| Formula | Symmetry | Case | Method | Remark | Electron effective mass [m_e] |
|---|---|---|---|---|---|
| triclinic C7H9NO2S | P1 | at 2 GPa | HSE06+D3 | - | 1.79 |
| Cd3Zn2STe4 | Cm | at 3 GPa | PBEsol | - | 0.08 |
| orthorhombic PtSr2H6 | Cmce | - | r²SCAN | - | 0.31 |
| monoclinic C12H8N2O4Se | C2/c | - | r2SCAN+rVV10 | - | 4.10 |
| ilmenite-type lithium metaniobate | - | ε_[1-100] = +0.75%, uniaxial | HSE06 | doubtful | 2.17 |
| monoclinic AmBiRa2O6 | C2/m | - | r²SCAN | - | 2.60 |
| Au3NbTe4 | P-43m | - | TM | doubtful | 1.15 |
| CdHg2ZnS4 | I-42m | - | mBEEF | - | 0.11 |
| monoclinic V2Se9 | C2/c | - | r2SCAN+rVV10 | - | 1.60 |
| NaTlCl3 | R3 | - | r2SCAN+rVV10 | - | 5.00 |
| triclinic Pa2Pd2PbS6 | P-1 | - | r²SCAN | - | 2.50 |
| Sn2O3 | C2/m | sheet, 1 layer | r2SCAN+D3(BJ) | doubtful | 0.83 |
| Na2AlH5 | P4/mmm | +1.2% biaxial strain in the (110) plane | EV93 | - | 0.48 |
| rhombohedral Pu3NpRb4S8 | R-3m | - | r2SCAN+rVV10 | - | 13.00 |
| monoclinic ULi2Rb2S4 | C2/m | - | r2SCAN+rVV10 | - | 34.00 |
| monoclinic C13H11N3O3 | Pc | - | r2SCAN+rVV10 | - | 2.40 |
| monoclinic RuZn2La3Sr3O12 | Cm | - | r²SCAN | - | 12.00 |
| orthorhombic SnNaI3 | Cmc21 | - | r2SCAN+rVV10 | - | 0.54 |
| NaCo2InF8 | Cmmm | - | r2SCAN+U | - | 0.60 |
| tetragonal PuRb2Br6 | P4/mnc | - | r2SCAN+rVV10 | - | 17.00 |
| orthorhombic CuLaSrSe3 | Cmcm | - | r2SCAN+rVV10 | - | 0.72 |
| triclinic C13H13FN2O3 | P-1 | - | r2SCAN+rVV10 | - | 30.00 |
| tetragonal NpCa4N5 | I4/m | - | r²SCAN | - | 27.00 |
| monoclinic Au2NiF8 | C2 | - | r2SCAN+U+rVV10 | - | 2.40 |
| monoclinic UCuBr6 | C2 | - | r2SCAN+rVV10 | - | 7.30 |
| CsSrP | P4/nmm | - | r2SCAN+rVV10 | - | 0.52 |
| monoclinic Bi7AsS12 | Pm | - | LDA | - | 0.62 |
| orthorhombic ordered CsPbI1.5ClBr0.5 | Amm2 | - | BEEF-vdW | - | 0.23 |
| tetragonal Ga2STe2 | I41md | - | MS-PBEl | doubtful | 1.85 |
| PbGe3O8 | C2/m | -0.8% uniaxial strain along [010] | PBEsol | - | 0.17 |
| orthorhombic FeSr3N3 | Cmcm | - | r²SCAN | - | 3.10 |
| monoclinic Li5AlO4 (pentalithium aluminate) | P2/m | - | MS-PBEl | - | 0.57 |